Computed values

r2SCAN meta-GGA gives hexagonal Rh3Sn2Ge (10-10) [P-62m, no. 189] a work function Φ of 4.3 eV. r²SCAN+rVV10 shifted to the HSE06 gap predicts that AgCdBr4 [P2/m] has a refractive index n (λ → ∞) of 2.71, an ion-clamped dielectric constant of 7.37, a n(589 nm) of 1.83, an optical anisotropy Δn in the long-wavelength limit of 1.027, a birefringence at 589 nm of 0.538 and a direct absorption edge (α = 1 μm⁻¹) of 1.08 eV. r²SCAN+rVV10 predicts that trigonal Cs3HI2 [P-3m1, no. 164] has a Cs 5p electron count per atom (filled states) of 6.0, an occupied Cs 5p band center relative to the valence band maximum of -8.07 eV, a H 1s electron count per atom (filled states) of 1.6, an occupied H 1s band center relative to the valence band maximum of -0.05 eV, an I 5p electron count per atom (filled states) of 5.7 and an occupied I 5p band center relative to the valence band maximum of -1.55 eV. r2SCAN meta-GGA predicts that K2In3 [I4/mmm] has a distance between nearest indium atoms of 2.79 Å, a distance between nearest potassium atoms of 3.32 Å and a minimum potassium–indium bond distance d_min of 3.64 Å. r²SCAN+U predicts that cubic NaEuMnH6 [F-43m, no. 216] has an avg. spin mag. moment per Eu (own + induced) of 6.99 μB and an avg. spin mag. moment per Mn (own + induced) of 1.98 μB. r²SCAN+rVV10 predicts that trigonal Ni2AuCuSn4 [P-3m1, no. 164] has a density of states within about 0.2 eV of the Fermi energy of 0.395 states/eV per atom. PET-MAD-S 1.6 (machine-learned potential) gives rhombohedral Zr5Si2C3 [R-3m, no. 166] a C44 of 118.8 GPa, a Poisson's ratio ν_H in the Hill approximation of 0.278, a longitudinal wave velocity of the polycrystalline aggregate of 6.768 km s⁻¹, a polycrystalline shear wave velocity of 3.754 km s⁻¹ and a Debye temperature (elastic) of 497.3 K. r2SCAN meta-GGA gives HoCu2Ge2 [I4/mmm] a PDOS(E_F) of holmium 5d orbitals per eV per atom of Ho of 0.36, a PDOS(E_F) of copper 3d orbitals per eV per atom of Cu of 0.077, a PDOS(E_F) of germanium 4s orbitals per eV per atom of Ge of 0.016 and a PDOS(E_F) of germanium 4p orbitals per eV per atom of Ge of 0.20. r2SCAN meta-GGA gives trigonal ZnPtIrO6 [P-31c, no. 163] an O 2p electron count per atom (filled states) of 4.9 and an occupied O 2p band center relative to the valence band maximum of -3.96 eV. r2SCAN meta-GGA predicts that rhombohedral Na2AgInF6 [R3, no. 146] has a shear modulus of 13.7 GPa, an elastic modulus of 37.6 GPa, a transverse contraction ratio of 0.37, a ρ_calc of 4.37 g/cm³, a bulk modulus of 46.0 GPa and a universal anisotropy of 0.27. HSE06 hybrid DFT gives trigonal FeGe2C6P6 [P-3, no. 147] (on the lattice of FePb2C6P6) a calculated electronic band gap of 1.5 eV. HSE06 hybrid DFT gives the lanthanum-yttrium pair (LaHf–YHf) in ordered Hf0.5Zr0.5O2 [Pc, no. 7] (an ordered alloy) (remark: shallow levels aren't counted) a q_min (most negative stable charge) of -2 e. r²SCAN+U gives orthorhombic Ni2CoV2O8 [Cmce, no. 64] a m_e* along a of 2.7 m_0, a c-axis electron effective mass of 9.5 m_0 and an electron effective mass along [010] of 10 m_0. r2SCAN meta-GGA gives Nb3Fe8Ir [R3m] a PDOS(E_F) of niobium 4d orbitals per eV per atom of Nb of 1.38, a PDOS(E_F) of iron 3d orbitals per eV per atom of Fe of 0.67 and a PDOS(E_F) of iridium 5d orbitals per eV per atom of Ir of 0.68. GGA-PBEsol predicts that cubic ordered MgS0.25Se0.75 [Pm-3m, no. 221] has a static dielectric constant of 19. r²SCAN+rVV10 predicts that C9H4MnN2O4 [P21/c] has a stiffness coefficient c46 of 5.1 GPa. r²SCAN+rVV10 gives orthorhombic Ag2SO4(001) with a cubic K2SiF6(111) overlayer a work of separation per unit area of 0.42 J m⁻², a minimum interfacial distance of 2.68 Å and a dipole potential step across the interface of -1.04 eV. r2SCAN meta-GGA predicts that orthorhombic Y5Ni2Au2 [Cmce, no. 64] has a σ_abs/V for a small spherical nanoparticle in water at λ = 400–700 nm of 19 μm²/μm³ and a σ_abs/V for a small spherical nanoparticle in water at λ = 700–1350 nm of 6.3 μm²/μm³. GGA-PBEsol predicts that tetragonal SrAl2Te4 [I422, no. 97] (on the lattice of CaAl2Te4) has a calculated electronic band gap of 1.3 eV. HSE06+SOC predicts that orthorhombic BaCaMgTe3 [Cmcm, no. 63] has a Seebeck coefficient S_a of the undoped material at 900 K of -644 μV K⁻¹, a thermopower S (undoped, b direction, 900 K) of -494 μV K⁻¹ and an undoped thermopower at 900 K with ∇T along c of 86 μV K⁻¹. r2SCAN meta-GGA predicts that tetragonal NaPa(AsO4)2 [I-4m2, no. 119] has a minimum arsenic–oxygen bond distance d_min of 1.69 Å, a minimum protactinium–oxygen bond distance d_min of 2.25 Å and a minimum sodium–oxygen bond distance d_min of 2.31 Å. r²SCAN+U predicts that trigonal Ba2Fe6O11 [P321, no. 150] has a μ₀M (noncollinearity allowed) of 0.00 T and a net magnetisation per magnetic atom with non-collinear spins allowed of 0.00 μB. r2SCAN meta-GGA predicts that KBCF6 [P21/c] has a stiffness coefficient c44 of 7.5 GPa, a stiffness coefficient c55 of 10.5 GPa, a stiffness coefficient c66 of 3.7 GPa, a stiffness coefficient c15 of -5.0 GPa, a stiffness coefficient c25 of -2.2 GPa and a stiffness coefficient c35 of 2.2 GPa. r²SCAN+U gives monoclinic CaMo3(BO3)4 [C2, no. 5] a bulk modulus K of 166 GPa.